{"compound": "Cr₂MnTeO₈", "space_group": "Cmmm", "method": "r2SCAN+U shifted to the HSE06 gap", "computed absorption onset relative to the band gap [eV]": 0.63, "direct absorption onset at α = 10 μm⁻¹ [eV]": 3.47, "linear absorption coefficient (direct transitions, 589 nm) [per μm]": 0.91, "η_max of an ideal 0.5 μm thick solar cell (direct transitions only) [%]": 13.9}
{"compound": "NpSc₂Li₃S₆", "space_group": "C2/m", "method": "r2SCAN shifted to the HSE06 gap", "computed absorption onset relative to the band gap [eV]": 0.15, "direct absorption onset at α = 10 μm⁻¹ [eV]": 2.03, "linear absorption coefficient (direct transitions, 589 nm) [per μm]": 12, "η_max of an ideal 0.5 μm thick solar cell (direct transitions only) [%]": 26.0}
{"compound": "VTl₂Br₄", "space_group": "Pbam", "method": "r2SCAN+U+rVV10 shifted to the HSE06 gap", "computed absorption onset relative to the band gap [eV]": 0.93, "direct absorption onset at α = 10 μm⁻¹ [eV]": 4.25, "linear absorption coefficient (direct transitions, 589 nm) [per μm]": 0.00, "η_max of an ideal 0.5 μm thick solar cell (direct transitions only) [%]": 5.8}
{"compound": "BiCeO₂Cl₂", "space_group": "P4mm", "method": "r2SCAN+U shifted to the HSE06 gap", "computed absorption onset relative to the band gap [eV]": 2.47, "direct absorption onset at α = 10 μm⁻¹ [eV]": 5.49, "linear absorption coefficient (direct transitions, 589 nm) [per μm]": 0.00, "η_max of an ideal 0.5 μm thick solar cell (direct transitions only) [%]": 2.3}
{"compound": "ReCrLaO₆", "space_group": "P3̄1c", "method": "r2SCAN+U shifted to the HSE06 gap", "computed absorption onset relative to the band gap [eV]": 0.12, "direct absorption onset at α = 10 μm⁻¹ [eV]": 3.03, "linear absorption coefficient (direct transitions, 589 nm) [per μm]": 8.0, "η_max of an ideal 0.5 μm thick solar cell (direct transitions only) [%]": 26.0}
{"compound": "SnMnCaO₄", "space_group": "Imma", "method": "r2SCAN+U shifted to the HSE06 gap", "computed absorption onset relative to the band gap [eV]": 2.44, "direct absorption onset at α = 10 μm⁻¹ [eV]": 5.19, "linear absorption coefficient (direct transitions, 589 nm) [per μm]": 0.028, "η_max of an ideal 0.5 μm thick solar cell (direct transitions only) [%]": 3.0}
{"compound": "SnBiKI₆", "space_group": "P312", "method": "r2SCAN shifted to the HSE06 gap + SOC", "computed absorption onset relative to the band gap [eV]": 0.15, "direct absorption onset at α = 10 μm⁻¹ [eV]": 2.55, "linear absorption coefficient (direct transitions, 589 nm) [per μm]": 3.7, "η_max of an ideal 0.5 μm thick solar cell (direct transitions only) [%]": 24.5}
{"compound": "Ba₃PoSe₂", "space_group": "P3̄m1", "method": "r2SCAN shifted to the HSE06 gap + SOC", "computed absorption onset relative to the band gap [eV]": 0.59, "direct absorption onset at α = 10 μm⁻¹ [eV]": 2.90, "linear absorption coefficient (direct transitions, 589 nm) [per μm]": 1.9, "η_max of an ideal 0.5 μm thick solar cell (direct transitions only) [%]": 13.5}
{"compound": "AgZrTeO6", "space_group": "C2/c", "method": "r2SCAN shifted to the HSE06 gap", "computed absorption onset relative to the band gap [eV]": 0.21, "direct absorption onset at α = 10 μm⁻¹ [eV]": 2.22, "linear absorption coefficient (direct transitions, 589 nm) [per μm]": 1.0, "η_max of an ideal 0.5 μm thick solar cell (direct transitions only) [%]": 16.9}
{"compound": "U₂Ba₃P₂O₅", "space_group": "I4/mmm", "method": "r2SCAN shifted to the HSE06 gap", "computed absorption onset relative to the band gap [eV]": 0.26, "direct absorption onset at α = 10 μm⁻¹ [eV]": 2.19, "linear absorption coefficient (direct transitions, 589 nm) [per μm]": 8.2, "η_max of an ideal 0.5 μm thick solar cell (direct transitions only) [%]": 22.4}
{"compound": "PtSnS", "space_group": "Pca21", "method": "r2SCAN shifted to the HSE06 gap", "computed absorption onset relative to the band gap [eV]": 0.45, "direct absorption onset at α = 10 μm⁻¹ [eV]": 1.65, "linear absorption coefficient (direct transitions, 589 nm) [per μm]": 25, "η_max of an ideal 0.5 μm thick solar cell (direct transitions only) [%]": 21.2}
{"compound": "AtI", "space_group": "Cmcm", "method": "r2SCAN shifted to the HSE06 gap + SOC", "computed absorption onset relative to the band gap [eV]": 0.58, "direct absorption onset at α = 10 μm⁻¹ [eV]": 2.05, "linear absorption coefficient (direct transitions, 589 nm) [per μm]": 20, "η_max of an ideal 0.5 μm thick solar cell (direct transitions only) [%]": 15.3}
{"compound": "ZnIn2Se2S2", "space_group": "P1", "method": "r2SCAN+rVV10 shifted to the HSE06 gap", "computed absorption onset relative to the band gap [eV]": 0.09, "direct absorption onset at α = 10 μm⁻¹ [eV]": 3.29, "linear absorption coefficient (direct transitions, 589 nm) [per μm]": 0.00, "η_max of an ideal 0.5 μm thick solar cell (direct transitions only) [%]": 16.6}